First-principles data

Crystal & Space group & Theory & Magnetisation [T] & Size of the spin polarisation at Fermi level [%] & Lead of parallel spins over the best other order [meV per magnetic atom] \\
\hline
NpVB4 & Pbam & r2SCAN & 0.56 & 77 & 14 \\
UOSe & P4/nmm & r2SCAN & 0.43 & 100 & 5.9 \\